DFT results

1. CuAg2Sn (#225): GGA-PBEsol lowest optical phonon frequency at Γ (imaginary shown as negative) 96.85 cm^-1